{"compound": "tetragonal UP₂S₆", "space_group": "P4₂/m, No. 84", "system": "at a temperature of 300 K", "method": "r2SCAN+rVV10", "third- to second-order force ratio F3/F2 in percent at classical thermal displacements": 16, "100 × τ_4ph⁻¹/τ_total⁻¹ for heat-carrying modes": 11, "Wigner coherence term as a percentage of total κL": 4}
{"compound": "orthorhombic Ga₂SiO₄F₂", "space_group": "Pnma, No. 62", "system": "at a temperature of 600 K", "method": "r2SCAN", "third- to second-order force ratio F3/F2 in percent at classical thermal displacements": 19, "100 × τ_4ph⁻¹/τ_total⁻¹ for heat-carrying modes": 7, "Wigner coherence term as a percentage of total κL": 13}
{"compound": "ZnAl2Te2Se2", "space_group": "P1", "system": "at 300 K", "method": "r2SCAN+rVV10", "third- to second-order force ratio F3/F2 in percent at classical thermal displacements": 18, "100 × τ_4ph⁻¹/τ_total⁻¹ for heat-carrying modes": 7, "Wigner coherence term as a percentage of total κL": 0.00}
{"compound": "orthorhombic lanthanum indium sulfide (La₃InS₆)", "space_group": "P2₁2₁2, No. 18", "system": "at a temperature of 600 K", "method": "r2SCAN", "third- to second-order force ratio F3/F2 in percent at classical thermal displacements": 25, "100 × τ_4ph⁻¹/τ_total⁻¹ for heat-carrying modes": 10, "Wigner coherence term as a percentage of total κL": 38}
{"compound": "triclinic MnPO₄F", "space_group": "P1̄, No. 2", "system": "at a temperature of 300 K", "method": "r2SCAN+U", "third- to second-order force ratio F3/F2 in percent at classical thermal displacements": 14, "100 × τ_4ph⁻¹/τ_total⁻¹ for heat-carrying modes": 8, "Wigner coherence term as a percentage of total κL": 3}
{"compound": "LiAlSe2", "space_group": "Pna21", "system": "at 300 K", "method": "r2SCAN", "third- to second-order force ratio F3/F2 in percent at classical thermal displacements": 20, "100 × τ_4ph⁻¹/τ_total⁻¹ for heat-carrying modes": 12, "Wigner coherence term as a percentage of total κL": 1}
{"compound": "monoclinic aluminum niobate", "space_group": "C2/m, No. 12", "system": "at a temperature of 600 K", "method": "r2SCAN", "third- to second-order force ratio F3/F2 in percent at classical thermal displacements": 18, "100 × τ_4ph⁻¹/τ_total⁻¹ for heat-carrying modes": 12, "Wigner coherence term as a percentage of total κL": 11}
{"compound": "hexagonal close-packed titanium", "system": "at a temperature of 600 K", "method": "r2SCAN", "third- to second-order force ratio F3/F2 in percent at classical thermal displacements": 21, "100 × τ_4ph⁻¹/τ_total⁻¹ for heat-carrying modes": 10, "Wigner coherence term as a percentage of total κL": 3}
{"compound": "cubic intermetallic MgZrRhAl", "space_group": "F4̄3m, No. 216", "system": "at a temperature of 600 K", "method": "r2SCAN", "third- to second-order force ratio F3/F2 in percent at classical thermal displacements": 16, "100 × τ_4ph⁻¹/τ_total⁻¹ for heat-carrying modes": 7, "Wigner coherence term as a percentage of total κL": 6}
{"compound": "CuPt-type GaInAs₂", "system": "at a temperature of 300 K", "method": "r2SCAN+rVV10", "third- to second-order force ratio F3/F2 in percent at classical thermal displacements": 17, "100 × τ_4ph⁻¹/τ_total⁻¹ for heat-carrying modes": 13, "Wigner coherence term as a percentage of total κL": 0.00}
{"compound": "rhombohedral Cd₄Te₃Se", "space_group": "R3m, No. 160", "system": "at a temperature of 300 K", "method": "r2SCAN+rVV10", "third- to second-order force ratio F3/F2 in percent at classical thermal displacements": 25, "100 × τ_4ph⁻¹/τ_total⁻¹ for heat-carrying modes": 35, "Wigner coherence term as a percentage of total κL": 4}
{"compound": "monoclinic Ga₂Ag₂TeSe₃", "space_group": "C2, No. 5", "system": "at a temperature of 300 K", "method": "r2SCAN+rVV10", "third- to second-order force ratio F3/F2 in percent at classical thermal displacements": 23, "100 × τ_4ph⁻¹/τ_total⁻¹ for heat-carrying modes": 28, "Wigner coherence term as a percentage of total κL": 19}
{"compound": "Au3SbS3", "space_group": "R3c", "system": "at 600 K", "method": "r2SCAN", "third- to second-order force ratio F3/F2 in percent at classical thermal displacements": 29, "100 × τ_4ph⁻¹/τ_total⁻¹ for heat-carrying modes": 36, "Wigner coherence term as a percentage of total κL": 24}
{"compound": "orthorhombic yttrium germanide (Y₃Ge₅)", "space_group": "Fdd2, No. 43", "system": "at a temperature of 600 K", "method": "r2SCAN", "third- to second-order force ratio F3/F2 in percent at classical thermal displacements": 28, "100 × τ_4ph⁻¹/τ_total⁻¹ for heat-carrying modes": 18, "Wigner coherence term as a percentage of total κL": 44}
{"compound": "Al6(BO3)5F3", "space_group": "P63/m", "system": "at 600 K", "method": "r2SCAN", "third- to second-order force ratio F3/F2 in percent at classical thermal displacements": 16, "100 × τ_4ph⁻¹/τ_total⁻¹ for heat-carrying modes": 5, "Wigner coherence term as a percentage of total κL": 20}